crystal & space group & functional & result \\
\hline
D024 TiPd3 & P63/mmc & r²SCAN & number of 3d electrons per titanium atom in filled states 2.6; EF-referenced center of mass of the occupied Ti 3d partial DOS -2.88 eV; number of 4d electrons per palladium atom in filled states 9.3; EF-referenced center of mass of the occupied Pd 4d partial DOS -3.60 eV \\
Bi3KO4Br2 & Amm2 & r²SCAN & number of 2p electrons per oxygen atom in filled states 5.0; occupied O 2p band center relative to the valence band maximum -2.17 eV; number of 4p electrons per bromine atom in filled states 5.6; occupied Br 4p band center relative to the valence band maximum -1.18 eV \\
Sn2Pd4LaCa & P-6m2 & r²SCAN & number of 5s electrons per tin atom in filled states 1.4; EF-referenced center of mass of the occupied Sn 5s partial DOS -7.78 eV; number of 5p electrons per tin atom in filled states 2.9; EF-referenced center of mass of the occupied Sn 5p partial DOS -2.83 eV \\
Ta2MnSe5 & Cmcm & r2SCAN+rVV10 & number of 3d electrons per manganese atom in filled states 5.5; EF-referenced center of mass of the occupied Mn 3d partial DOS -3.04 eV; number of 5d electrons per tantalum atom in filled states 3.9; number of 4p electrons per selenium atom in filled states 4.4; EF-referenced center of mass of the occupied Se 4p partial DOS -3.65 eV \\